Calculated properties

BeKAs [P6_3/mmc, no. 194]; GGA-PBE; net magnetic moment 0.00 μB/formula unit
NaSr4GaAs2Te3 [P2/m]; r²SCAN+rVV10; net magnetic moment 0.00 μB/formula unit
CuErO2 [R-3m, no. 166]; r²SCANh (remark: 4f moments left out); net magnetic moment 0.00 μB/formula unit
AgMn3(H2AsO4)(AsO4)2 [C2/c]; r²SCAN+U; net magnetic moment 0.00 μB/formula unit
PaSc3Na3Se8 [R-3m, no. 166]; r²SCAN+rVV10; net magnetic moment 0.00 μB/formula unit
Sn2AlTi5 [I4/mcm, no. 140]; r²SCAN; net magnetic moment 0.00 μB/formula unit
RuAgRbF6 [P312, no. 149]; r²SCAN; net magnetic moment 2.00 μB/formula unit
IrGa6In7Ag14O28 [P-3, no. 147]; r²SCANh; net magnetic moment 0.00 μB/formula unit
Ti2ZrTe4 [C2/m, no. 12]; r²SCAN+rVV10; net magnetic moment 1.62 μB/formula unit
TlCu2Te2 [P-3m1]; r²SCAN; net magnetic moment 0.00 μB/formula unit
AlMn4Hf3 [R-3m, no. 166]; PBEsol+SOC (remark: another spin order may be lower); net magnetic moment 4.88 μB/formula unit
In4CdSb4S [R3m, no. 160]; r²SCAN+rVV10; net magnetic moment 0.00 μB/formula unit
RuMnScSi2 [I-4m2, no. 119]; HSE; net magnetic moment 2.91 μB/formula unit
PbSrO2 [Pmmn, no. 59]; r²SCAN+rVV10; net magnetic moment 0.00 μB/formula unit
zinc-blende manganese monotelluride; SCAN+rVV10 (remark: other calculations of this phase find no net moment); net magnetic moment 5.0 μB/formula unit
FeCa2O3Cl [P4/nmm, no. 129]; r²SCAN+rVV10 (remark: other calculations of this phase find no net moment); net magnetic moment 4.70 μB/formula unit